DFT results

[r²SCAN+rVV10] La2IrTe [R-3m]: unit-cell volume (hexagonal axes, 12 atoms) = 358.6 Å³
[r2SCAN meta-GGA] ZnPt6Ni [P4/mmm]: unit cell volume = 116.3 Å³, number of atoms in the cell = 8, volume per atom = 14.54 Å³
[MACE-MPA-0 (machine-learned potential)] Ru11Si5 [Pm-3m]: volume of the unit cell = 212.4 Å³, number of formula units Z = 1
[r²SCAN+U] Mn2K2RbF7 [I4/mmm]: conventional cell volume = 384.0 Å³, number of formula units Z = 2
[r2SCAN meta-GGA] Be2Co2Pa [I4/mmm]: unit cell volume = 124.7 Å³, number of formula units Z = 2, volume per atom = 12.47 Å³
[r2SCAN meta-GGA] CrAl8 [P63/mcm]: unit cell volume (18 atoms) = 279.0 Å³
[DFT (PBE)] rutile WO2 [P42/mnm]: unit-cell volume (Z = 2) = 67.42 Å³, volume per atom = 11.24 Å³
[PET-OMAD-S+D3(BJ) (machine-learned potential)] CdZnSe2 [P3m1]: volume of the conventional unit cell (4 atoms) = 97.48 Å³
[SevenNet-l3i5 (machine-learned potential)] HgZn2CdTe4 [I-4]: unit cell volume (16 atoms) = 526.6 Å³
[DFT (PBEsol)] SrTiO3 [R3m]: volume of the unit cell (hexagonal axes) = 177.7 Å³, number of atoms in the cell = 15
[r2SCAN meta-GGA] BeFe2Si [P4/nmm]: unit-cell volume (8 atoms) = 79.68 Å³, volume per atom = 9.960 Å³
[r2SCAN meta-GGA] ZnSiO3 [Ibam]: cell volume V (40 atoms) = 557.0 Å³
[r²SCAN+D3(BJ)] ZnCaRb2F6 [Fm-3m]: volume of the unit cell = 615.5 Å³, number of atoms in the cell = 40
[rev-vdW-DF2] Pb4S2SeTe [Pm]: volume of the unit cell = 238.7 Å³, number of formula units Z = 1
[r2SCAN meta-GGA] CuCd2Mg [Fmmm]: unit-cell volume = 286.0 Å³, number of formula units Z = 4, volume per atom = 17.87 Å³
[HSE06 hybrid DFT] Al7Si16BC16N8 [P3m1]: volume of the conventional unit cell (48 atoms) = 485.3 Å³, volume per atom = 10.11 Å³
[DFT (PBEsol)] GaY2C [R-3m]: cell volume V (hexagonal axes, 12 atoms) = 246.0 Å³
[DFT-LDA] Ga6N2As3Sb [P3m1]: unit cell volume (Z = 1) = 227.8 Å³, volume per atom = 18.99 Å³
[DFT-LDA] RuNiSi2 [Pmn21]: unit cell volume = 99.78 Å³, number of formula units Z = 2
[HSE06 hybrid DFT] Al6Mo2Ti7Sc [C2]: cell volume V = 516.6 Å³, number of atoms in the cell = 32
[r²SCAN+rVV10] PbO-type FeTe (remark: doubtful: the cells may be in different spin or electronic states, so their differences needn't come from the stated change): conventional cell volume = 89.09 Å³, number of atoms in the cell = 4
[r2SCAN meta-GGA] Ga3AlBSb5 [R3m]: cell volume (hexagonal axes) = 805.3 Å³, number of formula units Z = 3
[HSE06 hybrid DFT] Au2MgCa [P4/mmm]: cell volume (Z = 1) = 84.02 Å³
[r²SCAN+rVV10] SnPbCa2Te4 [I-4m2]: unit cell volume (Z = 2) = 523.4 Å³
[r2SCAN meta-GGA] Ga2ZnCo [P42/mnm]: conventional cell volume (16 atoms) = 241.0 Å³, volume per atom = 15.06 Å³
[DFT (PBE)] OsRu [Cmmm]: volume of the unit cell = 58.42 Å³, number of formula units Z = 2
[GFN1-xTB (tight binding)] B5N3PAs [Imm2]: volume of the conventional unit cell = 167.7 Å³, number of atoms in the cell = 20, volume per atom = 8.385 Å³
[DFT (PBEsol)] rock-salt CaO [Fm-3m]: unit cell volume (8 atoms) = 108.3 Å³
[DFT (PBE)] TiAl3-type Pt3V: cell volume = 119.6 Å³, number of atoms in the cell = 8
[r2SCAN meta-GGA] Cd2BaP2 [P-3m1]: unit-cell volume (5 atoms) = 128.9 Å³
[r2SCAN meta-GGA] AuPd9Sc2 [P4/mmm]: unit cell volume = 187.9 Å³, number of formula units Z = 1, volume per atom = 15.66 Å³
[r²SCAN+rVV10] SnNiLa2S6 [C2/m]: conventional cell volume (Z = 2) = 449.4 Å³